rhombohedral GaAlSb2 (R3m) by phonons at Γ and the response to a field (r²SCAN+rVV10) => static permittivity, as AMSET was given it 13.7, polar phonon's effective energy 32 meV
rhombohedral HgZn4Se5 (R3m) by phonons at Γ and the response to a field (r²SCAN+rVV10) => static permittivity, as AMSET was given it 11.7, polar phonon's effective energy 18 meV